Mn3O4 (Pbcm) by r2SCAN+U -> mean on site force constant (Mn) 239 N/m, mean on site force constant (O) 181 N/m